First-principles data

Crystal; Space group; Theory; Result
FeAsSe; P21/c; r2SCAN+rVV10; "unit-cell volume 186.2 Å³; number of formula units Z 4"
bcc indium; -; MACE-MPA-0 (machine-learned potential); "unit-cell volume 55.00 Å³; number of atoms in the cell 2; volume per atom 27.50 Å³"